First-principles data

B2 nickel monoaluminide; PBE; DOS within ~0.2 eV of EF 0.420 states/eV per atom; average Fermi velocity 6.996 10⁵ m/s
NiRuNb₂Si₂ in R-3m, #166; vdW-DF-cx (remark: doubtful); DOS within ~0.2 eV of EF 0.311 states/eV per atom
TiAg in I4₁/amd, #141; PBE; DOS within ~0.2 eV of EF 0.933 states/eV per atom; average Fermi velocity 2.710 10⁵ m/s; spin polarization ratio near the Fermi energy 50.93 %; maximum local spin moment 1.116 μB
L12 Pt₃Ti; LDA (remark: doubtful); DOS within ~0.2 eV of EF 0.394 states/eV per atom; average Fermi velocity 2.518 10⁵ m/s